DFT results

Crystal & Space group & Theory & Energy above hull [meV/atom] & Cohesive energy [eV/atom] & States at Fermi level [per eV per atom] & Unenhanced Sommerfeld coefficient [mJ/(mol K²)] & Density [g/cm³] \\
\hline
Nb$_2$NiSi$_2$ & C2/m & r²SCAN & 25 & 6.11 & 0.17 & 2.00 & 7.04 \\